Calculated properties

formula & symmetry & case & theory & result \\
\hline
ScZrCo2Al & Imm2 & (101) surface, ending in Al over Zr & r2SCAN meta-GGA & work function Φ 4.15 eV \\
strontium orthoplumbate (Sr$_2$PbO$_4$) & No. 139 & - & BEEF-vdW & Debye temperature derived from elastic moduli 360.1 K \\
Sr8Mn3N8 & C2/m & - & HSE06 hybrid DFT & calculated bandgap energy 0.00 eV \\
TlInGa$_2$Cl$_8$ & No. 147 & - & HSE06 hybrid DFT & calculated bandgap energy 4.60 eV \\